Within r2SCAN meta-GGA, SrBi15Ti12O48 (P1, #1) is found to have a conventional cell volume (76 atoms) of 978.1 Å³ and a volume per atom of 12.87 Å³.